According to r2SCAN and r2SCAN+rVV10, Sr₃AsN (space group Pnma) has a highest LO frequency of the IR-active modes of 432 cm-1.
At the r2SCAN and r2SCAN+rVV10 level, alpha-BeCl2 (space group Ibam) shows a highest LO frequency of the IR-active modes of 653 cm-1.
At the r2SCAN and r2SCAN+rVV10 level, MgCdTe2 (space group Pmc21) shows a highest LO frequency of the IR-active modes of 280 cm-1.
According to r²SCAN, rhombohedral sodium hexafluoroarsenate (space group R3̄) has a highest LO frequency of the IR-active modes of 745 cm-1.
According to r²SCAN, Y(SeO₄)F (space group C2/m) has a highest LO frequency of the IR-active modes of 1021 cm-1.
At the r²SCAN level, Er₂OS₂ (space group P2₁/c) shows a highest LO frequency of the IR-active modes of 509 cm-1.
At the r²SCAN level, ordered Ga₀.₇₅Al₀.₂₅N (space group Pm) shows a highest LO frequency of the IR-active modes of 798 cm-1.
According to r²SCAN, BaSrMgWO6 (space group F-43m) has a highest LO frequency of the IR-active modes of 740 cm-1.
According to r2SCAN and r2SCAN+rVV10, MgAl₂TeSe₃ (space group P1) has a highest LO frequency of the IR-active modes of 393 cm-1.
According to r²SCAN, moganite-type AlPO4 (space group P2/c) has a highest LO frequency of the IR-active modes of 1261 cm-1.
At the r²SCAN level, alpha-Ca₃Al₂N₄ shows a highest LO frequency of the IR-active modes of 911 cm-1.
At the r²SCAN level, fergusonite yttrium tantalate (space group C2/c) shows a highest LO frequency of the IR-active modes of 834 cm-1.
According to r2SCAN and r2SCAN+rVV10, Cu₃NbTe₃S (space group R3m) has a highest LO frequency of the IR-active modes of 413 cm-1.
At the r²SCAN level, calcium carbide (space group I4/mmm) shows a highest LO frequency of the IR-active modes of 404 cm-1.
According to r2SCAN and r2SCAN+rVV10, Ga₄SnSb₂Se (space group I4̄2m) has a highest LO frequency of the IR-active modes of 240 cm-1.
At the r²SCAN level, HfZrO4 (space group P21) shows a highest LO frequency of the IR-active modes of 790 cm-1.
At the r²SCAN level, Nd₄N₂Se₃ (space group C2/c) shows a highest LO frequency of the IR-active modes of 561 cm-1.
At the r²SCAN level, yttrium dititanate (space group Cmc2₁) shows a highest LO frequency of the IR-active modes of 897 cm-1.
At the r²SCAN level, MgGaAlS4 (space group Imma) shows a highest LO frequency of the IR-active modes of 455 cm-1.
According to r²SCAN, BaAl₂Ge₂O₈ feldspar has a highest LO frequency of the IR-active modes of 1004 cm-1.
At the r2SCAN+U and HSE06 level, RbVOF₃ (space group Pbam) shows a highest LO frequency of the IR-active modes of 1063 cm-1.
At the r2SCAN+U and HSE06 level, ZrVF₆ (space group Fm3̄m) shows a highest LO frequency of the IR-active modes of 652 cm-1.
According to r2SCAN+U and HSE06, CaV(CO₃)₂ (space group R3̄) has a highest LO frequency of the IR-active modes of 1571 cm-1.
According to r2SCAN and HSE06, Li₂EuGeS₄ (space group I4̄2m) has a highest LO frequency of the IR-active modes of 452 cm-1.